First-principles data

compound  symmetry  functional  unit cell volume [Å³]  number of formula units Z
MoW₇  #123  EAM (force field)  127.0  1